Computed values

Formula & Symmetry & Method & Electron Fröhlich coupling constant & E_b (electron polaron) [meV] & Polaronic electron mass [m_0] & Mean polar LO phonon energy [meV] \\
\hline
Ba5In4Te4S7 & Imm2 & r2SCAN+rVV10 and r2SCAN & 1.12 & 25 & 0.29 & 22 \\